Crystal	Symmetry	Functional	Remark	Formation enthalpy [eV per atom]	experimental value
c-indium sesquioxide	-	PBE+D3	-	-1.63	formation enthalpy -925.79 kJ/mol (cubic, 298.15 K)
Ni<sub>8</sub>Mg<sub>3</sub>Y	R3m	DFT-r2SCAN	-	-0.24	-
CaSiPAs	I2<sub>1</sub>2<sub>1</sub>2<sub>1</sub>	mBEEF	-	-0.71	-
Cs<sub>4</sub>PoSe	P4/mmm	r²SCAN+rVV10	-	-1.20	-
Hf2Ni	I4/mcm	DFT-r2SCAN	-	-0.32	-
AgSc<sub>5</sub>SeS<sub>7</sub>	R3m	DFT-r2SCAN	-	-1.93	-
PbWF6	P312	DFT (LDA)	doubtful: it relaxed to a cell whose proportions differ from the given one's by over 8%	-2.43	-
Bi<sub>2</sub>AgPd<sub>9</sub>	P4/mmm	vdW-DF-C09	doubtful: it includes the strain energy of another functional's geometry	-0.16	-
Pd<sub>4</sub>Si	Cmmm	SOGGA	-	-0.49	-
SnPbLi<sub>2</sub>I<sub>6</sub>	R3	r²SCAN+rVV10	-	-0.90	-
Ca2LaTaO6	R-3	MACE-MPA-0 (machine-learned potential)	-	-3.27	-
V<sub>2</sub>GaO<sub>4</sub>	I4<sub>1</sub>/amd	r²SCAN+U	-	-2.37	-
Au<sub>3</sub>PdBa<sub>4</sub>	Pmm2	DFT-r2SCAN	-	-0.74	-
AlFe<sub>6</sub>Si	P-6m2	MS2	doubtful: it includes the strain energy of another functional's geometry	-0.16	-
InTeS	Cmcm	r²SCAN+rVV10	-	-0.47	-
CdBiS<sub>2</sub>Cl	Pnma	r²SCAN+rVV10	-	-0.84	-
Sc<sub>4</sub>Y<sub>5</sub>	P6<sub>3</sub>/mcm	DFT-r2SCAN	-	0.08	-
Al<sub>7</sub>La<sub>2</sub>Mg	P-4m2	WC	doubtful: it includes the strain energy of another functional's geometry	-0.33	-
ZnMo<sub>24</sub>Si<sub>7</sub>	Im-3	DFT-r2SCAN	-	-0.29	-
GeS<sub>2</sub> (germanium disulphide)	Pc	DFT-r2SCAN	doubtful: it includes the strain energy of another functional's geometry	-0.41	GeS2 (phase not stated): formation enthalpy -125.4 kJ/mol, or -0.4332 eV/atom (298 K)
AuSrSi	P2<sub>1</sub>3	DFT-r2SCAN	-	-0.68	-
Cu<sub>5</sub>Pt<sub>6</sub>B	Immm	DFT-r2SCAN	-	-0.12	-
C4H6Cl10Si4	P-1	r²SCAN+D3(BJ)	-	-0.89	-
1T-niobium(IV) sulfide	-	optPBE-vdW	-	-1.18	NbS2 (phase not stated): formation enthalpy -356 kJ/mol (298.15 K)
Sr4Ir2In3	C2/m	DFT-r2SCAN	-	-0.42	-
GaZn<sub>2</sub>PtY	Imm2	DFT-r2SCAN	-	-0.69	-
SnGe14Si	P3m1	PET-OMAD-S (machine-learned potential)	-	0.02	-
Hf<sub>6</sub>N<sub>5</sub>	C2/m	DFT-r2SCAN	-	-1.74	-
AlCu<sub>4</sub>Zr<sub>5</sub>	P4/mmm	DFT-r2SCAN	-	-0.18	-
pyrite-type MgTe2	Pa-3	DFT-r2SCAN	-	-0.71	-
Ga8RuTa7F48	P1	DFT-r2SCAN	-	-2.92	-
Bi<sub>3</sub>SbGe<sub>2</sub>O<sub>10</sub>	P1	DFT-PBEsol	-	-1.47	-